Calculated properties

LaPt₂ZnSi [P4/nmm] | r2SCAN+SOC | density of states within about 0.4 eV of the Fermi level 0.634 states/eV per atom
rhombohedral bismuth selenide (0001) covered by rhombohedral RbTbS₂(0001) | r2SCAN+rVV10 | work of separation 0.29 J/m² | shortest distance across 3.67 Å
alpha-V₅As₃ | r2SCAN meta-GGA | shear modulus 91.0 GPa | Young's modulus 216 GPa | Poisson ratio 0.19 | density 7.17 g/cm³ | hydrostatic bulk modulus 116 GPa | universal anisotropy index 0.07
K2UO4 [I4/mmm] | G₀W₀@r2SCAN (with r2SCAN's spin-orbit coupling added) | calculated least direct gap by G0W0 with spin-orbit coupling 4.69 eV | calculated excess of the least direct gap over the band gap by G0W0 with spin-orbit coupling 0.27 eV
NiAg₂ [I4/mmm] | PET-OMat-S (machine-learned potential) | lowest optical phonon at the zone centre (negative if imaginary) 102.8 cm⁻¹
HfTiCN [R3m] | r2SCAN meta-GGA | mean Bader basin volume (Hf) 10.6 Å³ | mean Bader basin volume (Ti) 8.1 Å³ | mean Bader basin volume (C) 13.0 Å³ | mean Bader basin volume (N) 12.2 Å³
Ba₂PdPtAu₆ [C2/m] | r2SCAN meta-GGA | absorption of a small sphere in water (400 to 700 nm) 18 μm²/μm³ | absorption of a small sphere in water (700 to 1350 nm) 6.9 μm²/μm³
Ba₄PaRu₃O₁₂ [Cm] | r2SCAN shifted to the HSE06 gap | refractive index at 589 nm (perpendicular to the ab plane) 2.53 | refractive index at 589 nm (along b) 2.19 | refractive index at 589 nm (along a) 2.58
ordered Ba₁.₅Ca₀.₅Si [Ibam] | r2SCAN meta-GGA | shear modulus 13.3 GPa | Young's modulus 33.2 GPa | Poisson ratio 0.25 | density 3.75 g/cm³ | hydrostatic bulk modulus 20.3 GPa | universal anisotropy index 0.80
C₈H₁₅Cl₃HgN₂ [Cc] | r2SCAN+rVV10 | electrons per atom (filled shells, N 2p) 3.0 | band centre from the valence band top (filled shells, N 2p) -5.70 eV | electrons per atom (filled shells, H 1s) 0.7 | band centre from the valence band top (filled shells, H 1s) -4.82 eV | electrons per atom (filled shells, Hg 5d) 10 | band centre from the valence band top (filled shells, Hg 5d) -5.04 eV
CaGa₂P₂ [P6₃/mmc], point defect Si_P | HSE06 hybrid DFT | transition level above valence band (0/-1) 0.01 eV | transition level below conduction band (0/-1) 0.75 eV
Nb₆Si₅ [Ibam] | r2SCAN meta-GGA | interband ε2 (0.5 eV) 83 | interband ε2 (0.75 eV) 51 | interband ε2 (1 eV) 39 | interband ε2 (1.25 eV) 34 | interband ε2 (1.5 eV) 26 | interband ε2 (2 eV) 19
PtTeSe₄ [C2/m], point defect Sb_Te | r2SCAN+rVV10 with HSE06 band edges (remark: further charges may be stable) | unpaired electrons (charge +1) 0.00 | unpaired electrons (charge 0) 1
ScNi₄Al [F-43m] | r2SCAN meta-GGA | field gradient Vzz (Sc) 0.00 ×10²¹ V/m² | field gradient Vzz (Ni) -4.13 ×10²¹ V/m² | field gradient's asymmetry (Ni) 0.00 | quadrupole coupling size (Ni) 16.2 MHz | highest NQR line (Ni) 8.09 MHz | field gradient Vzz (Al) 0.00 ×10²¹ V/m²
Ba(PF₆)F [P-1], holes | HSE06 + spin-orbit coupling | highest power factor over relaxation time (300 K) 13 ×10¹⁰ W/(m K² s) | highest power factor over relaxation time (600 K) 15 ×10¹⁰ W/(m K² s) | highest power factor over relaxation time (900 K) 16 ×10¹⁰ W/(m K² s)
MgBe₈P₆ [P2/m] | HSE06 hybrid DFT | calculated band gap 1.46 eV
Rb₂CeCl₆ [P-3m1] | r2SCAN+rVV10 | hole mass (in the ab plane) 3.4 m_e | hole mass (along c) 2.3 m_e
RhNbSe₂Te₂ [Pm], isolated sheet, 1 layer | r2SCAN+D3(BJ) | cleavage energy 0.42 J/m²
AlRuO4 [P21/c], (001) surface, ending in 2 O over AlRu, from the bulk band edges | r2SCAN meta-GGA | surface electron affinity 5.85 eV
SrHfPd₂ [P4/mmm] | r2SCAN meta-GGA | formation energy -0.63 eV per atom
CaTiP₂O₈ [C2/m], +2.4% biaxial strain in the (100) plane | r2SCAN meta-GGA | onset of strong absorption (10 per μm) 3.435 eV | reflectance at 589 nm 10.74 % | refractive index at 589 nm 1.975 | extinction coefficient at 589 nm 0.000 | refractive index at 193 nm 1.674 | extinction coefficient at 193 nm 0.385
Ca₂Pd₃InGa₄ [P-4m2] | r2SCAN meta-GGA | interband ε2 (0.5 eV) 92 | interband ε2 (0.75 eV) 46 | interband ε2 (1 eV) 32 | interband ε2 (1.25 eV) 25 | interband ε2 (1.5 eV) 18 | interband ε2 (2 eV) 8.2
ordered Hf₀.₂₅Zr₀.₇₅N [C2/m], +1.5% uniaxial strain along [100] | rev-vdW-DF2 | density of states within about 0.2 eV of the Fermi level 0.321 states/eV per atom
Eu₂CN₂Cl₂ [C2/m], (1 0 0)-oriented surface, 9.4 Å film | HSE06 hybrid DFT | surface electron affinity 1.09 eV
La₈Co₂Ru [C2/m] | r2SCAN meta-GGA | electrons per atom (filled shells, Ru 4d) 7.4 | band centre from the Fermi level (filled shells, Ru 4d) -2.30 eV
Mg₄RhPd₃ [R-3m] | r2SCAN meta-GGA | bulk modulus 111 GPa
Hf₂Ti₄In₃ [C2/m] | r2SCAN meta-GGA | field gradient Vzz (Hf) -15.8 ×10²¹ V/m² | field gradient's asymmetry (Hf) 0.29 | quadrupole coupling size (Hf) 1286 MHz | highest NQR line (Hf) 273 MHz
Y₂PtAuIn₄ [Amm2] | r2SCAN meta-GGA | states at the Fermi level 0.25 per eV per atom
InSn₂SbTe₅ [Cmc2₁] | r2SCAN+rVV10 | exfoliation energy without relaxing the layer 46.3 meV/Å² | layer spacing in the crystal 9.72 Å | shortest contact between layers 3.69 Å
tetragonal Y₂BiO₂(001) covered by CsCl-type NdCd(100) | r2SCAN+rVV10 | work of separation 2.97 J/m² | shortest distance across 3.26 Å | contact potential -2.38 eV
LuPb₂ [I4/mmm], (1 0 0)-oriented surface, 7.7 Å film | DFT (PBEsol) | work function 3.70 eV
BaHg₂(AsO₄)₂ [C2/m] | r2SCAN meta-GGA | density 6.26 g/cm³ | energy above competing phases 25 meV/atom | cohesive energy 3.86 eV/atom